Calculated properties

Task: estimate the DFT-r2SCAN result for NbSnSb (Fmmm, no. 69).
Answer: formation enthalpy -0.2 eV per atom

Task: estimate the r2SCAN+rVV10 result for Na3InCl6 (P-31c, no. 163).
Answer: formation enthalpy -1.9 eV per atom

Task: estimate the DFT-r2SCAN result for TiSn9O20 (C2/m).
Answer: formation enthalpy -2.0 eV per atom

Q: What does OFR2 give for PbMgSe2 (Pmc2_1, no. 26) (remark: doubtful: it includes the strain energy of another functional's geometry)?
A: The formation enthalpy is -0.9 eV per atom.

Task: estimate the DFT-r2SCAN result for SmScSi (I4/mmm, no. 139) (remark: doubtful: it includes the strain energy of another functional's geometry).
Answer: formation enthalpy -0.6 eV per atom

Q: What does r2SCAN+U give for Zn2MnF6 (R3, no. 146)?
A: The formation enthalpy is -2.7 eV per atom.

Task: estimate the DFT-r2SCAN result for HfTi3N4 (R-3m).
Answer: formation enthalpy -1.9 eV per atom

Q: What does r2SCAN+rVV10 give for C8H8N4O2S (Cc, no. 9)?
A: The formation enthalpy is -0.1 eV per atom.

Task: estimate the DFT-r2SCAN result for TiRh8Sn2 (Immm, no. 71).
Answer: formation enthalpy -0.4 eV per atom

Task: estimate the DFT-r2SCAN result for RbIF6 (R-3m, no. 166).
Answer: formation enthalpy -2.1 eV per atom

Task: estimate the DFT-r2SCAN result for In2WO3 (P-1, no. 2).
Answer: formation enthalpy -1.5 eV per atom

Q: What does DFT-r2SCAN give for V2SnC MAX phase (P63/mmc)?
A: The formation enthalpy is -0.4 eV per atom.

Q: What does DFT-r2SCAN give for Ca2TiSn2O8 (C2/m, no. 12)?
A: The formation enthalpy is -2.7 eV per atom.

Task: estimate the SevenNet-0 (machine-learned potential) result for CoAuSn6 (R-3, no. 148).
Answer: formation enthalpy -0.1 eV per atom

Q: What does DFT-r2SCAN give for ZrPt2Au (I-4m2, no. 119)?
A: The formation enthalpy is -0.9 eV per atom.

Task: estimate the r2SCAN+rVV10 result for BaMg5Sb4 (P-3m1, no. 164).
Answer: formation enthalpy -0.7 eV per atom

Q: What does SevenNet-l3i5 (machine-learned potential) give for CaTaNO2 (P4/mmm)?
A: The formation enthalpy is -2.3 eV per atom.

Task: estimate the WC result for NaLaYAg (P4mm) (remark: doubtful: it includes the strain energy of another functional's geometry).
Answer: formation enthalpy 0.0 eV per atom

Q: What does PET-MAD-S 1.6 (machine-learned potential) give for ZrTi2MoN4 (R3m, no. 160)?
A: The formation enthalpy is -1.5 eV per atom.

Task: estimate the r2SCAN+rVV10 result for MnVW4Se12 (Amm2, no. 38).
Answer: formation enthalpy -0.6 eV per atom

Q: What does DFT-r2SCAN give for Li2SnSe3 (Cc, no. 9)?
A: The formation enthalpy is -1.0 eV per atom.

Task: estimate the DFT-r2SCAN result for HgCd2AuO4 (C2/m, no. 12).
Answer: formation enthalpy -0.7 eV per atom

Task: estimate the PBEsol+D3(BJ) result for In4Ga4Se7Te (P3m1, no. 156) (remark: doubtful: it includes the strain energy of another functional's geometry).
Answer: formation enthalpy -0.4 eV per atom

Task: estimate the DFT-r2SCAN result for BaCu3In2 (Cmcm).
Answer: formation enthalpy -0.2 eV per atom

Q: What does r2SCANh give for Zn2Mo3O8 (P6_3mc, no. 186)?
A: The formation enthalpy is -2.0 eV per atom.

Q: What does DFT-r2SCAN give for ThCr2Si2-type CeIr2Si2?
A: The formation enthalpy is -1.1 eV per atom.

Q: What does r2SCAN+rVV10 give for Sr3Se2I2 (C2/m, no. 12)?
A: The formation enthalpy is -2.1 eV per atom.

Q: What does PET-OMAD-S (machine-learned potential) give for MgZrCu4 (F-43m, no. 216)?
A: The formation enthalpy is -0.2 eV per atom.

Task: estimate the r2SCAN+rVV10 result for CoAl3 (P6_3/mmc, no. 194).
Answer: formation enthalpy -0.4 eV per atom
As measured, CoAl3 (phase not stated) has a formation enthalpy of -36.4 kcal/mol (298 K).

Q: What does r2SCAN+rVV10 give for HgGe2Bi2 (Pm, no. 6)?
A: The formation enthalpy is 0.0 eV per atom.

Q: What does r2SCAN+U give for lanthanum iron garnet (La3Fe5O12)?
A: The formation enthalpy is -2.5 eV per atom.

Q: What does PBE0 give for NiAl7W12O48 (P1, no. 1)?
A: The formation enthalpy is -2.4 eV per atom.